Computed values

Compound	Symmetry	Case	Method	Remark	Result
TlPbNpCl₆	P3̄1c	-	r²SCAN+U	-	magnetization M 0.44 μB/atom
Mg₅HgSe₄Te₂	P3m1	-	SevenNet-0 (machine-learned potential)	-	wavenumber of the lowest-lying optical phonon at the Brillouin zone centre (negative if imaginary) 20.46 cm^-1
Cs₂SiSe₄	C2/m	(111̄) face	r²SCAN+rVV10	-	surface ionization energy 4.45 eV
zirconium(IV) molybdate (ZrMo₂O₈)	C2/m	point defect Al_Zr, under the most favorable growth conditions for the defect	r²SCAN+rVV10 with HSE06 band edges	further charges may be stable	E_f(q = +1, EF = E_VBM) 1.37 eV; E_f(q = -1, EF = E_VBM) 3.16 eV
La₄RuSb	P2₁/m	-	DFT-r2SCAN	-	D(EF) 0.78 per eV per atom
La₂Pd₄Ge₃P	P4̄m2	-	DFT-r2SCAN	-	unscreened Drude plasma frequency ħω_p 4.05 eV; smallest principal Drude plasma energy ħω_p 2.60 eV; energy of the lowest-lying plasmon 12.48 eV; solar absorptance of an opaque sample 43 %; visible transmittance T_vis at a film thickness of 10 nm 33 %; width of the photon-energy range with hyperbolic dispersion 0.00 eV
alpha-aluminium oxide	-	La_Al-C_Al complex	DFT-HSE06	C_Al–La_Al(-3) has rearranged away from the named sites; C_Al–La_Al(-4) has rearranged away from the named sites; the host may rearrange around C_Al–La_Al(-4); C_Al–La_Al(-4) may not be converged	E(3-/4-) - E_VBM 6.49 eV; E_CBM - E(3-/4-) 1.62 eV
Mg₂PdSn₂	I4₁/amd	-	DFT-r2SCAN	metallic, and in good metals electrons carry most of the heat	bulk-to-shear modulus ratio 2.83; longitudinal acoustic velocity 4.15 km/s; shear wave velocity 2.04 km/s; average sound velocity 2.29 km/s; Debye temperature θD 245 K; amorphous limit of the lattice thermal conductivity 0.59 W/(m·K)
LiIrO₂	R3̄m	-	DFT-PBEsol	-	wavenumber of the lowest-lying optical phonon at the Brillouin zone centre (negative if imaginary) -30.32 cm^-1; average electronic part of the relative permittivity 6.789; directionally averaged long-wavelength refractive index 2.606; extraordinary minus ordinary refractive index -0.810
Na₈ZrP₄	Fd3̄m	-	r²SCAN shifted to the HSE06 gap	-	α_dir(589 nm) 0.00 per μm; ideal solar cell efficiency for a 0.5 μm thick absorber with direct absorption only 11.5 %
ScCoSn3	Cmmm	-	DFT-r2SCAN	-	minimum cobalt–tin bond distance d_min 2.37 Å; minimum scandium–tin bond distance d_min 3.22 Å
Fe₂BiSbO₈	Immm	+0.8% uniaxial deformation along [100]	DFT-PBEsol	-	wavenumber of the lowest-lying optical phonon at the Brillouin zone centre (negative if imaginary) 28.27 cm^-1
Ba₄SrN₂S₂	C2/m	-	DFT-PBEsol	-	formation energy per atom -1.19 eV atom⁻¹
pyrochlore scandium digermanate	-	-	DFT-r2SCAN	-	bulk modulus B0 235 GPa
FePd₉Ag₂	P4/mmm	-	DFT-r2SCAN	-	iron site moment 3.58 μB
LiCaMgSiN₃	C2/m	-	DFT-HSE06	-	electronic part of the relative permittivity (εel) 4.27; refractive index 2.07; birefringence 0.054; normal-incidence reflectivity from ε∞ 0.121; αe 10.1 Å³ per formula unit
Ca2YNbO6	P21/c	-	DFT-r2SCAN	-	bulk-to-shear modulus ratio 1.86; longitudinal acoustic velocity 7.54 km/s; shear wave velocity 4.22 km/s; average sound velocity 4.70 km/s; Debye temperature θD 594 K; amorphous limit of the lattice thermal conductivity 1.6 W/(m·K)
Pt₁₄AuIn	Amm2	-	DFT-r2SCAN	-	Pt 5d orbital occupancy per atom 9.0; mean energy of the filled platinum 5d states measured from the Fermi level -3.23 eV; Au 5d orbital occupancy per atom 9.6; mean energy of the filled gold 5d states measured from the Fermi level -4.70 eV; In 5s orbital occupancy per atom 1.1; mean energy of the filled indium 5s states measured from the Fermi level -7.26 eV
MnNi₂Ga₃	P4/mmm	-	DFT-r2SCAN	-	logarithmic volume derivative of the magnetic moment 1.09; bulk modulus under hydrostatic loading 136 GPa
Ca₅Mg₂Zn	Pbam	-	DFT-r2SCAN	-	real part ε1 of the complex permittivity for 633 nm light -9.8; imaginary part of the dielectric function at 633 nm 6.2
La₆GaSi₂	Immm	-	DFT-r2SCAN	-	optical absorption per unit volume of a small spherical particle in water between 400 and 700 nm 17 μm²/μm³; optical absorption per unit volume of a small spherical particle in water between 700 and 1350 nm 4.6 μm²/μm³
CuGeSiP₃	Cm	(010) face, t_film = 5.6 Å	DFT-r2SCAN	-	DOS within ~0.2 eV of EF 0.371 states/eV per atom
CoIr₃Sb₄Te₄	R3	-1.2% equibiaxial strain in (0001)	DFT-r2SCAN	-	wavenumber of the lowest-lying optical phonon at the Brillouin zone centre (negative if imaginary) 93.44 cm^-1
MoTeO₆	R3̄	electron transport	r²SCAN + SOC	-	absolute Seebeck coefficient S(T = 900 K) at doping level N = 1e+18 cm⁻³ -707 μV K⁻¹; absolute Seebeck coefficient S(T = 900 K) at doping level N = 1e+19 cm⁻³ -509 μV K⁻¹; absolute Seebeck coefficient S(T = 900 K) at doping level N = 1e+20 cm⁻³ -314 μV K⁻¹; absolute Seebeck coefficient S(T = 900 K) at doping level N = 1e+21 cm⁻³ -140 μV K⁻¹
TiV2C	Cmcm	-	DFT (LDA)	-	DOS within ~0.2 eV of EF 0.760 states/eV per atom
CsPbPO₄	Pnma	-	DFT-r2SCAN	-	electron mass parallel to the b-axis 0.78 mₑ; me* along a 1.4 mₑ; electron mass parallel to the c-axis 1.6 mₑ
SnCd2SSe2	P3m1	-	MACE-MPA-0 (machine-learned potential)	-	wavenumber of the lowest-lying optical phonon at the Brillouin zone centre (negative if imaginary) 36.61 cm^-1
amorphous Ge₁₄Te₃₉Se₄₇	-	-	r²SCAN+rVV10	a learned potential made the glass	specific heat capacity in the harmonic approximation at 500 K 0.253 J/g·K; specific heat capacity in the harmonic approximation at 600 K 0.254 J/g·K
AgAuSn2	P21/m	-	DFT-r2SCAN	-	Vzz at the Ag nucleus 5.88 ×10²¹ V/m²
Fe₂Ni₆Pt	C2/m	-	r²SCAN + SOC	-	magnetization due to electron spin 1.22 T
BeHg₆Te₇	R3	point defect Cd_Hg (site 1 of 2), 1 in every 12 substituted	DFT-PBEsol	-	substitution energy E_sub -0.45 eV
MoGe	P2₁3	-	DFT-r2SCAN	-	⟨V_Bader⟩(Mo) 15.2 Å3; ⟨V_Bader⟩(Ge) 15.5 Å3